Calculated properties

With r2SCAN+U, we obtain for AgCo<sub>2</sub>F<sub>6</sub> in No. 2 an avg. Bader vol. (Ag) of 16.1 Å^3, an avg. Bader vol. (Co) of 8.9 Å^3 and an avg. Bader vol. (F) of 13.5 Å^3.
Calculations on Fr<sub>2</sub>PdH<sub>6</sub> in No. 225 with DFT (r2SCAN) yield an avg. Bader vol. (Fr) of 45.2 Å^3, an avg. Bader vol. (Pd) of 18.3 Å^3 and an avg. Bader vol. (H) of 11.2 Å^3.
Calculations on V<sub>6</sub>GeP in No. 200 with DFT (r2SCAN) yield an avg. Bader vol. (V) of 11.1 Å^3, an avg. Bader vol. (Ge) of 17.7 Å^3 and an avg. Bader vol. (P) of 17.4 Å^3.
Calculations on TiVMn<sub>2</sub> in No. 123 with DFT (r2SCAN) yield an avg. Bader vol. (Ti) of 10.6 Å^3, an avg. Bader vol. (V) of 11.3 Å^3 and an avg. Bader vol. (Mn) of 15.9 Å^3.
With r2SCAN+rVV10, we obtain for Cs<sub>4</sub>(O<sub>2</sub>)F<sub>3</sub> in No. 15 an avg. Bader vol. (Cs) of 34.4 Å^3, an avg. Bader vol. (O) of 15.0 Å^3 and an avg. Bader vol. (F) of 18.5 Å^3.
With DFT (r2SCAN), we obtain for Sc<sub>5</sub>Ru<sub>4</sub>Cd in No. 123 an avg. Bader vol. (Sc) of 10.6 Å^3, an avg. Bader vol. (Ru) of 23.5 Å^3 and an avg. Bader vol. (Cd) of 27.3 Å^3.
Calculations on rhenium sulfide selenide (ReSeS) in No. 2 with r2SCAN+rVV10 yield an avg. Bader vol. (Re) of 13.5 Å^3, an avg. Bader vol. (Se) of 24.1 Å^3 and an avg. Bader vol. (S) of 21.5 Å^3.
With DFT (r2SCAN), we obtain for ScNbNi2Sn2 in Pmn21 an avg. Bader vol. (Sc) of 11.3 Å^3, an avg. Bader vol. (Nb) of 15.9 Å^3, an avg. Bader vol. (Ni) of 17.0 Å^3 and an avg. Bader vol. (Sn) of 24.1 Å^3.